| crystal | space group | functional | result |
|---|---|---|---|
| Mn2FeCr3O8 | R-3m, No. 166 | r2SCAN+U | cell volume (hexagonal axes) 455.7 Å³; number of atoms in the cell 42; volume per atom 10.85 Å³ |
| LiBaTeF | P4/nmm, No. 129 | DFT-PBEsol | cell volume 191.9 Å³; number of atoms in the cell 8; volume per atom 23.99 Å³ |
| AuIn2 | Fm-3m, No. 225 | PBEsol, at 300 K with vibrations, on the crystal relaxed again in that | cell volume (Z = 4) 284.2 Å³ |
| AuCu4Al5 | Cm, No. 8 | PET-OMat-S (machine-learned potential) | cell volume 295.3 Å³; number of formula units Z 2; volume per atom 14.76 Å³ |
| half-Heusler LiAlSi | - | DFT-r2SCAN | cell volume 208.7 Å³; number of atoms in the cell 12; volume per atom 17.39 Å³ |
| Ga5AlP2As4 | R3, No. 146 | DFT (LDA) | cell volume (hexagonal axes, Z = 3) 768.8 Å³; volume per atom 21.36 Å³ |
| CuLi2Sb | Fm-3m, No. 225 | DFT-PBEsol | cell volume (16 atoms) 244.5 Å³ |
| LiAg2CuCl6 | P1, No. 1 | DFT-r2SCAN | cell volume (10 atoms) 219.4 Å³ |
| Be5Ge2Si3N10 | P21, No. 4 | DFT-r2SCAN | cell volume (40 atoms) 345.6 Å³ |
| CsH2N | P1, No. 1 | PET-OMAD-S (machine-learned potential) | cell volume 76.79 Å³; number of atoms in the cell 4 |
| BaAl3 | P63/mmc, No. 194 | DFT-r2SCAN | cell volume (Z = 2) 219.8 Å³; volume per atom 27.48 Å³ |
| Ba3Ir | Pnma | DFT-r2SCAN | cell volume 668.6 Å³; number of atoms in the cell 16; volume per atom 41.79 Å³ |
| CsNa2Bi | Pmmn | rVV10 | cell volume 326.9 Å³; number of atoms in the cell 8 |
| pyrochlore Cd2Sb2O7 | - | DFT-HSE06 | cell volume (Z = 8) 1089 Å³; volume per atom 12.37 Å³ |
| Hf2Mn3Ir | P63/mmc | DFT-r2SCAN | cell volume (Z = 2) 190.9 Å³ |
| MgCdS2 | P-4m2, No. 115 | DFT (LDA) | cell volume 91.77 Å³; number of formula units Z 1 |